DFT results

Calculations on ordered BeSn0.5Ge0.5As2 (I-4) (at 600 K) with DFT-r2SCAN yield a frequency at which the normalised accumulated lattice thermal conductivity for 100 nm crystallites reaches 50% of 71 cm-1 and a frequency at which the normalised accumulated lattice thermal conductivity for 100 nm crystallites reaches 90% of 158 cm-1.

Calculations on a F interstitial complexed with a missing In atom in bixbyite In2O3 with DFT-HSE06 (remark: v_In–F_i(0) can rearrange into a lower defect; the host may rearrange around v_In–F_i(0); v_In–F_i can rearrange into a lower defect; shallow levels aren't counted) yield a maximum stable charge of 0 e.

Calculations on Tl2GeO3 (Cmc21) (at 300 K) with r2SCAN+rVV10 yield a phonon thermal conductivity of 1.2 W/m·K, a κ_lat without phonon-isotope scattering of 1.2 W/m·K, a lattice thermal conductivity at a grain size of 100 nm of 0.93 W/m·K, a phonon thermal diffusivity of 0.60 mm²/s, a volumetric heat capacity at constant volume of 1.93 MJ/(m³ K) and a heat-capacity-weighted phonon–phonon linewidth in per cent of frequency of 5.6.

Calculations on LaAsTe (Pnma) with DFT-HSE06 yield a calculated band gap of 0.48 eV.

With r2SCAN+U, we obtain for LiPbCrO4 (Imma) a principal component of the electric field gradient at the lithium site of 0.054 ×10²¹ V/m², an EFG asymmetry parameter η at the Li site of 0.91, an absolute value of the nuclear quadrupole coupling constant of lithium of 0.052 MHz, a highest ν_NQR(Li) of 0.029 MHz, a principal component of the electric field gradient at the lead site of -21.1 ×10²¹ V/m² and an EFG asymmetry parameter η at the Pb site of 0.23.

Calculations on NiAl3V4O16 (P-1) with r2SCAN+U (remark: the magnetic order is undecided) yield a total magnetic moment per atom of 0.04 μ_B/atom.

With DFT-HSE06, we obtain for TlCdCl3 (Pnma) a calculated lowest direct bandgap of 4.29 eV, a calculated electronic band gap Eg with SOC included of 3.75 eV and a calculated smallest direct gap including spin–orbit coupling (SOC) of 4.14 eV.

Calculations on Zn2FeSbO6 (R3) with r2SCAN+U shifted to the HSE06 gap yield a long-wavelength refractive index of 2.07, an ion-clamped dielectric constant of 4.28, a 589 nm refractive index of 2.13, a Δn(λ → ∞) of 0.033, a birefringence (λ = 589 nm) of 0.034 and a Vd of 21.